Calculated properties

Task: estimate the r²SCAN with HSE06 band edges result for C on O's site in Bi2TeO6 (P21/c) (site 4e at 0.31 0.15 0.01).
Answer: trap level E_t − E_v (3+/4+) 2.65 eV, trap depth E_c − E_t (3+/4+) 2.27 eV, trap level E_t − E_v (2-/+) 3.08 eV and trap depth E_c − E_t (2-/+) 1.83 eV

Task: estimate the HSE result for Ga_{Zr} in non-crystalline zirconium-oxygen (33.3 at.% Zr and 66.7 at.% O) (site-averaged) (remark: this method failed its lab check; a learned potential made the glass).
Answer: trap level E_t − E_v (3-/-) 4.57 eV and trap depth E_c − E_t (3-/-) 0.64 eV

Task: estimate the HSE result for Si_{Ga} in AgCuGa2Se2Te2 (C2) (Wyckoff position 2a (0, 0.51, 0)).
Answer: trap level E_t − E_v (0/+) 1.19 eV and trap depth E_c − E_t (0/+) 0.00 eV

Task: estimate the r²SCAN result for Ge on Si's site next to O on N's site in beta-Si3N4 (P63/m).
Answer: trap level E_t − E_v (-/+) 2.29 eV

Q: What does HSE give for F on O's site in Bi4V2O11 (Cm) (site 4b at 0.32 0.25 0.71) (remark: further charges may be stable; The perfect crystal gains by a distortion that a defect or a carrier set off in another calculation, so it is probably unstable at 0 K, and these numbers are for the undistorted form)?
A: The trap level E_t − E_v (0/+) is 2.48 eV and the trap depth E_c − E_t (0/+) is 1.21 eV.

Task: estimate the HSE result for P on Si's site in Ag2ZnSiS4 (Pc) (remark: further charges may be stable).
Answer: trap level E_t − E_v (-/+) 2.29 eV and trap depth E_c − E_t (-/+) 0.66 eV

Q: What does r²SCAN with HSE06 band edges give for S on F's site in ZrF4 (P21/c) (site 4e at 0.14 0.66 0.52) (remark: further charges may be stable)?
A: The trap level E_t − E_v (-/0) is 5.12 eV and the trap depth E_c − E_t (-/0) is 2.72 eV.

Task: estimate the HSE result for C_{P} in chalcopyrite P2SiZn.
Answer: trap level E_t − E_v (-/0) 0.04 eV and trap depth E_c − E_t (-/0) 1.94 eV

Q: What does DD-RSH-CAM give for V_{I} in Ag2HgI4 (P-42m)?
A: The trap level E_t − E_v (-/+) is 1.70 eV and the trap depth E_c − E_t (-/+) is 1.15 eV.

Q: What does HSE give for V_{Se} in CdSe2Zn (Pmn2_1) (Wyckoff position 2a (0, 0.1, 0.61))?
A: The trap level E_t − E_v (0/2+) is 0.73 eV and the trap depth E_c − E_t (0/2+) is 1.12 eV.

Q: What does r²SCAN with HSE06 band edges give for Se on S's site in Mg2ZnSe2S (Cmc21) (remark: Its formation energy is below zero at every Fermi level, so either the crystal takes up this defect in bulk, or a competing phase that would limit it isn't listed)?
A: The trap level E_t − E_v (0/+) is 0.03 eV and the trap depth E_c − E_t (0/+) is 3.50 eV.

Q: What does r²SCAN give for the Ga_{Hf}–Mg_{Hf} pair in HfO4Zr (Pc) (atomically ordered alloy) (remark: the host may rearrange around Ga_Hf–Mg_Hf(+2); the host may rearrange around Ga_Hf–Mg_Hf(+1))?
A: The trap level E_t − E_v (+/2+) is -0.14 eV.

Q: What does HSE give for V_{Ti} in BaO6SrTi2 (I4mm) (remark: By its imaginary polar vibration the perfect crystal would distort at 0 K, and these numbers are for the undistorted form)?
A: The trap level E_t − E_v (+/2+) is 0.61 eV, the trap depth E_c − E_t (+/2+) is 2.77 eV, the trap level E_t − E_v (0/+) is 0.95 eV, the trap depth E_c − E_t (0/+) is 2.44 eV, the trap level E_t − E_v (4-/0) is 1.12 eV and the trap depth E_c − E_t (4-/0) is 2.27 eV.

Q: What does HSE give for La_{i} in monoclinic La2O5Si?
A: The trap level E_t − E_v (2+/3+) is 4.48 eV, the trap depth E_c − E_t (2+/3+) is 1.75 eV, the trap level E_t − E_v (+/2+) is 4.70 eV, the trap depth E_c − E_t (+/2+) is 1.54 eV, the trap level E_t − E_v (0/+) is 5.27 eV and the trap depth E_c − E_t (0/+) is 0.97 eV.

Task: estimate the r²SCAN with HSE06 band edges result for Y_{i} in tetragonal FOY.
Answer: trap level E_t − E_v (2+/3+) 3.68 eV, trap depth E_c − E_t (2+/3+) 2.96 eV, trap level E_t − E_v (+/2+) 4.18 eV, trap depth E_c − E_t (+/2+) 2.45 eV, trap level E_t − E_v (0/+) 5.35 eV and trap depth E_c − E_t (0/+) 1.29 eV

Task: estimate the HSE result for Ag vacancy in Ag4CdSi2S7 (Cc) (site 4a at 0.22 0.3 0.08).
Answer: trap level E_t − E_v (-/+) 0.26 eV and trap depth E_c − E_t (-/+) 2.12 eV

Q: What does r²SCAN+rVV10 with HSE06 band edges give for As on In's site in InGa3As4 (P-43m)?
A: The trap level E_t − E_v (+/2+) is 0.46 eV, the trap depth E_c − E_t (+/2+) is 0.53 eV, the trap level E_t − E_v (0/+) is 0.86 eV and the trap depth E_c − E_t (0/+) is 0.14 eV.

Task: estimate the HSE result for P_{N} in AlN (remark: further charges may be stable).
Answer: trap level E_t − E_v (3+/4+) 0.01 eV, trap depth E_c − E_t (3+/4+) 5.59 eV, trap level E_t − E_v (2+/3+) 0.27 eV, trap depth E_c − E_t (2+/3+) 5.33 eV, trap level E_t − E_v (+/2+) 0.62 eV and trap depth E_c − E_t (+/2+) 4.98 eV

Task: estimate the r²SCAN with HSE06 band edges result for Ni_{V} in FO5SeSrV (Pbca) (remark: further charges may be stable).
Answer: trap level E_t − E_v (+/3+) 0.34 eV, trap depth E_c − E_t (+/3+) 4.15 eV, trap level E_t − E_v (0/+) 1.66 eV, trap depth E_c − E_t (0/+) 2.83 eV, trap level E_t − E_v (-/0) 2.86 eV and trap depth E_c − E_t (-/0) 1.62 eV

Task: estimate the r²SCAN result for the Be_{Ga}–Ga_{As} pair in AsGa.
Answer: trap level E_t − E_v (0/+) -0.06 eV, trap level E_t − E_v (-/0) 0.18 eV and trap level E_t − E_v (2-/-) 0.90 eV

Q: What does HSE give for H_{i} in As2Ba2Mg (Cmc2_1)?
A: The trap level E_t − E_v (-/+) is 0.76 eV and the trap depth E_c − E_t (-/+) is 0.70 eV.

Task: estimate the r²SCAN with HSE06 band edges result for S_{As} in As2CaGa2 (R-3m).
Answer: trap level E_t − E_v (0/+) 0.39 eV, trap depth E_c − E_t (0/+) 0.01 eV, trap level E_t − E_v (-/0) 0.39 eV and trap depth E_c − E_t (-/0) 0.01 eV

Task: estimate the HSE result for interstitial Ge in MgGeN2 (I-42d) (remark: further charges may be stable).
Answer: trap level E_t − E_v (0/+) 3.31 eV and trap depth E_c − E_t (0/+) 0.65 eV

Task: estimate the DD-RSH-CAM result for Al_{Zn} in MgO8Zn7 (Cm) (Wyckoff position 2a (0.58, 0, 0.67)) (remark: further charges may be stable).
Answer: trap level E_t − E_v (0/+) 4.33 eV and trap depth E_c − E_t (0/+) 0.04 eV